DFT results

Task: estimate the r2SCAN with spin–orbit coupling result for Ag2SiTe3 in Cmc2_1 (remark: The undoped crystal's own electrons and holes change the coefficient by 10 μV/K or more up to 10¹⁹ per cm³ at 900 K, and the second set's often at heavier doping and lower temperature too. Those values hang on the gap, and on giving electrons and holes the same relaxation time. r2SCAN usually makes a gap too narrow. HSE06 gives these bands a gap of 1.12 eV).
Answer: 600 K conductivity-to-relaxation-time ratio (undoped) 0.0028 ×10¹⁸ per Ω m s and 900 K conductivity-to-relaxation-time ratio (undoped) 0.069 ×10¹⁸ per Ω m s

Q: What does perturbation theory (r2SCAN) give for ordered In0.4Al0.6Sb in C2 (temperature: 300, bands: hse06, carriers: electrons, doping: 19)?
A: The ion-clamped dielectric constant passed to AMSET is 11.6.

Task: estimate the HSE06 with spin–orbit coupling result for electrons as charge carriers in SrCaAl2Si2N6 in P1.
Answer: Seebeck coefficient α for a doping density of 1e+18/cm³ at 600 K -680 uV/K, Seebeck coefficient α for a doping density of 1e+19/cm³ at 600 K -482 uV/K, Seebeck coefficient α for a doping density of 1e+20/cm³ at 600 K -286 uV/K and Seebeck coefficient α for a doping density of 1e+21/cm³ at 600 K -118 uV/K

Task: estimate the r²SCAN result for Y2Al3 in Immm.
Answer: avg. Bader charge (Y) 1.46 e and avg. Bader charge (Al) -0.97 e

Task: estimate the r²SCAN result for PdCu5Au2 in I4/mmm.
Answer: avg. Bader charge (Pd) -0.22 e, avg. Bader charge (Cu) 0.24 e and avg. Bader charge (Au) -0.49 e

Q: What does r²SCAN give for double perovskite Ba2CdWO6?
A: The average volume of barium atoms by Bader partitioning is 22.7 Å3, the average volume of cadmium atoms by Bader partitioning is 13.1 Å3, the average volume of tungsten atoms by Bader partitioning is 8.4 Å3 and the average volume of oxygen atoms by Bader partitioning is 13.2 Å3.

Task: estimate the r2SCAN+rVV10 result for NbS2 (niobium disulphide) in Cmcm.
Answer: energy above the convex hull 0.0 meV per atom and volumetric mass density 4.44 g cm⁻³
Measurements on NbS2 (phase not stated) find a density of 4.4 g/cm³.

Task: estimate the diffusion Monte Carlo on cohesion (with LDA's fixed nodes) result for SiTe (silicon monotelluride) in Cmc2_1.
Answer: DMC atomization energy per atom 3.58 eV/atom

Q: What does r²SCAN give for Ti2Cr2AlC3 in P63/mmc?
A: The occupied C 2p band center relative to the Fermi level is -3.74 eV.

Task: estimate the r²SCAN result for Mg2C3 in Pnnm.
Answer: phonon free energy F_ph(50 K) 96 meV per atom, phonon free energy F_ph(100 K) 96 meV per atom, phonon free energy F_ph(200 K) 90 meV per atom, phonon free energy F_ph(298 K) 78 meV per atom, phonon free energy F_ph(600 K) 11 meV per atom and phonon free energy F_ph(1000 K) -130 meV per atom

Q: What does r²SCAN give for Na2Ti2Bi2O in I4/mmm?
A: The shortest Ti–O bond length is 2.10 Å, the shortest Ti–Bi bond length is 2.96 Å and the shortest Na–O bond length is 3.07 Å.

Task: estimate the r²SCAN result for YbSeO4 in Cmcm.
Answer: hyperbolic bandwidth 0.05 eV and average interband dielectric loss factor ε″ over the 800–2500 nm band 5.0